With r2SCAN+rVV10, we obtain for AgCuScSe3 (Cmcm) a formation energy relative to the convex hull of 97 meV per atom, a cohesion energy of 4.09 eV per atom, a total density of states (TDOS) at E_F of 0.54 per eV per atom, a bare Sommerfeld coefficient of 7.62 mJ/(mol K²) and a ρ_calc of 6.19 g/cc.
With PBEsol+DMFT, we obtain for YNi2GeSb (#107) an electronic specific heat coefficient of 5.690 mJ/(mol K²).
Calculations on Sr2Au4ZnIn3 (P-4m2) with r2SCAN yield a formation energy relative to the convex hull of 42 meV per atom, a cohesion energy of 3.17 eV per atom, a total density of states (TDOS) at E_F of 0.48 per eV per atom, a bare Sommerfeld coefficient of 11.3 mJ/(mol K²), a ρ_calc of 9.37 g/cc and a spin-orbit-corrected formation energy per atom of -0.589 eV per atom.
With r2SCAN, we obtain for La8MgCu2 (#12) a formation energy relative to the convex hull of 29 meV per atom, a cohesion energy of 3.79 eV per atom, a total density of states (TDOS) at E_F of 0.97 per eV per atom, a bare Sommerfeld coefficient of 25.2 mJ/(mol K²) and a ρ_calc of 6.07 g/cc.